Simulation summary

We ran r2SCAN+rVV10 on C9H6Cu3O9 (space group P21/m) and found that its n-type DOS effective mass is 6.0 mₑ, its effective conduction band density of states (300 K) is 3.7e+20 per cm³, its energy distance to the next-lowest conduction band with the same spin orientation is 0.00 eV, its energy separation to the opposite-spin conduction band minimum is 0.99 eV, its effective hole mass is 5.5 mₑ and its hole density-of-states effective mass is 3.5 mₑ.
We ran r2SCAN meta-GGA on chalcopyrite MgSiAs2 (space group I-42d) and found that its n-type DOS effective mass is 0.36 mₑ, its effective conduction band density of states (300 K) is 5.3e+18 per cm³, its ΔE to next CB is 0.67 eV, its effective hole mass is 0.41 mₑ, its hole density-of-states effective mass is 0.41 mₑ and its 300 K effective density of valence-band states NV is 6.5e+18 per cm³.
When C18H18N4O4 (space group P-1) is calculated with r2SCAN+rVV10, the n-type DOS effective mass is 6.4 mₑ, the effective conduction band density of states (300 K) is 4.1e+20 per cm³, the ΔE to next CB is 0.17 eV, the effective hole mass is 32 mₑ, the hole density-of-states effective mass is 19 mₑ and the 300 K effective density of valence-band states NV is 2.1e+21 per cm³.
We ran r2SCAN+rVV10 on C5H9Cl5MoNO2 (space group P21) and found that its n-type DOS effective mass is 17 mₑ, its effective conduction band density of states (300 K) is 1.7e+21 per cm³, its energy distance to the next-lowest conduction band with the same spin orientation is 0.00 eV, its energy separation to the opposite-spin conduction band minimum is 0.29 eV, its hole density-of-states effective mass is 20 mₑ and its 300 K effective density of valence-band states NV is 2.3e+21 per cm³.
When Cu3(TeO3)Cl3 (space group P-1) is calculated with r2SCAN meta-GGA, the n-type DOS effective mass is 8.4 mₑ, the effective conduction band density of states (300 K) is 6.1e+20 per cm³, the energy distance to the next-lowest conduction band with the same spin orientation is 0.00 eV, the effective hole mass is 22 mₑ, the hole density-of-states effective mass is 11 mₑ and the 300 K effective density of valence-band states NV is 9e+20 per cm³.
We ran r2SCAN meta-GGA on Ti2Ni2InBi (space group I-42d) and found that its n-type DOS effective mass is 2.0 mₑ, its effective conduction band density of states (300 K) is 7.1e+19 per cm³, its ΔE to next CB is 0.00 eV, its effective hole mass is 1.3 mₑ, its hole density-of-states effective mass is 4.1 mₑ and its 300 K effective density of valence-band states NV is 2.1e+20 per cm³.
When Al2AmTe4 (space group P4/nbm) is calculated with r2SCAN+rVV10, the n-type DOS effective mass is 0.15 mₑ, the effective conduction band density of states (300 K) is 1.5e+18 per cm³, the energy distance to the next-lowest conduction band with the same spin orientation is 0.82 eV, the energy separation to the opposite-spin conduction band minimum is 0.21 eV, the effective hole mass is 3.7 mₑ and the hole density-of-states effective mass is 3.6 mₑ.
We ran r2SCAN+U on KCoAsO4 (space group R-3) and found that its n-type DOS effective mass is 0.46 mₑ, its effective conduction band density of states (300 K) is 7.9e+18 per cm³, its energy distance to the next-lowest conduction band with the same spin orientation is 0.26 eV, its effective hole mass is 12 mₑ, its hole density-of-states effective mass is 11 mₑ and its 300 K effective density of valence-band states NV is 9.4e+20 per cm³.